First-principles data

formula & space group & method & result \\
\hline
delafossite-type CuNbN2 & - & r2SCAN & nearest-neighbour bond length d(Cu–N) 1.84 Å; nearest-neighbour bond length d(Nb–N) 2.10 Å \\
Cu6NbO8 & F222, no. 22 & r²SCAN+U & nearest-neighbour bond length d(Cu–O) 1.90 Å; nearest-neighbour bond length d(Nb–O) 2.13 Å \\
Er5Bi3 & Pnma & r²SCAN+rVV10 & nearest-neighbour bond length d(Er–Bi) 3.02 Å \\
LaMg2Si2 & I4/mmm, no. 139 & r2SCAN & shortest Si–Si distance 2.42 Å; nearest-neighbour bond length d(Mg–Si) 2.73 Å; nearest-neighbour bond length d(La–Si) 3.30 Å \\
RaTcO3 & P6_3/mmc, no. 194 & r2SCAN & nearest-neighbour bond length d(Tc–O) 2.02 Å; nearest-neighbour bond length d(Ra–O) 2.95 Å \\
La2Bi7O14 & P1 & r2SCAN & nearest-neighbour bond length d(Bi–O) 2.05 Å; nearest-neighbour bond length d(La–O) 2.31 Å \\
ScCu2Ag & Fm-3m, no. 225 & r2SCAN & nearest-neighbour bond length d(Cu–Ag) 2.71 Å; nearest-neighbour bond length d(Sc–Cu) 2.71 Å \\
HgAu2S2 & C2/m, no. 12 & r²SCAN+rVV10 & nearest-neighbour bond length d(Au–S) 2.30 Å; nearest-neighbour bond length d(Hg–S) 2.37 Å \\
YPdGa4 & Cmcm, no. 63 & r2SCAN & nearest-neighbour bond length d(Pd–Ga) 2.45 Å; shortest Ga–Ga distance 2.64 Å; nearest-neighbour bond length d(Y–Ga) 2.84 Å \\
Zr2Pt9Cu & P4/mmm & r2SCAN & nearest-neighbour bond length d(Pt–Cu) 2.75 Å; shortest Pt–Pt distance 2.75 Å; nearest-neighbour bond length d(Zr–Pt) 2.78 Å \\
La2HfPt4Si3 & P-4m2 & r2SCAN & nearest-neighbour bond length d(Pt–Si) 2.41 Å; nearest-neighbour bond length d(Hf–Pt) 2.62 Å; nearest-neighbour bond length d(La–Pt) 3.28 Å \\
Ba3Ge2 & P4/mbm & r2SCAN & shortest Ge–Ge distance 2.52 Å; nearest-neighbour bond length d(Ba–Ge) 3.45 Å \\
Pd8Al2Se & C2/m, no. 12 & r2SCAN & nearest-neighbour bond length d(Pd–Al) 2.43 Å; nearest-neighbour bond length d(Pd–Se) 2.52 Å \\
Ba6IrPdAu2 & R3 & r2SCAN & nearest-neighbour bond length d(Ba–Ir) 3.04 Å; nearest-neighbour bond length d(Ba–Pd) 3.24 Å; nearest-neighbour bond length d(Ba–Au) 3.29 Å \\
Sc2Ni2Cu & P4/mbm & r2SCAN & shortest Ni–Ni distance 2.43 Å; nearest-neighbour bond length d(Sc–Ni) 2.54 Å; nearest-neighbour bond length d(Ni–Cu) 2.63 Å \\
LaRhIrGa2 & I-4m2, no. 119 & r2SCAN & nearest-neighbour bond length d(Ir–Ga) 2.47 Å; nearest-neighbour bond length d(Rh–Ga) 2.47 Å; nearest-neighbour bond length d(La–Ga) 3.32 Å \\
RbSrPu2I8 & P2/m, no. 10 & r²SCAN+U & nearest-neighbour bond length d(Pu–I) 3.16 Å; nearest-neighbour bond length d(Sr–I) 3.26 Å; nearest-neighbour bond length d(Rb–I) 3.54 Å \\
C8H8Br2CdN2S2 & P-1, no. 2 & r²SCAN+rVV10 & nearest-neighbour bond length d(H–C) 1.08 Å; nearest-neighbour bond length d(N–C) 1.31 Å; shortest C–C distance 1.37 Å; nearest-neighbour bond length d(C–S) 1.70 Å; nearest-neighbour bond length d(N–Cd) 2.36 Å; nearest-neighbour bond length d(H–Br) 2.69 Å \\
Li3Mg2PdO6 & C2/m, no. 12 & r2SCAN & nearest-neighbour bond length d(Pd–O) 1.99 Å; nearest-neighbour bond length d(Mg–O) 2.07 Å; nearest-neighbour bond length d(Li–O) 2.08 Å \\
3R-MoS2 & R3m, no. 160 & r²SCAN+rVV10 & nearest-neighbour bond length d(Mo–S) 2.40 Å \\
K2Ti2O5 & C2/m, no. 12 & r2SCAN & nearest-neighbour bond length d(Ti–O) 1.71 Å; nearest-neighbour bond length d(K–O) 2.70 Å \\
Li2La3CmSb2O12 & P1 & r2SCAN & nearest-neighbour bond length d(Sb–O) 1.98 Å; nearest-neighbour bond length d(Li–O) 2.10 Å; Cm–O nearest-neighbor distance 2.34 Å; nearest-neighbour bond length d(La–O) 2.40 Å \\
RbMgPdF6 & Imma, no. 74 & r2SCAN & nearest-neighbour bond length d(Mg–F) 1.90 Å; nearest-neighbour bond length d(Pd–F) 1.96 Å; nearest-neighbour bond length d(Rb–F) 2.94 Å \\
Ho5Sb3 & P6_3/mcm, no. 193 & r²SCAN+rVV10 & nearest-neighbour bond length d(Ho–Sb) 3.02 Å; shortest Ho–Ho distance 3.10 Å \\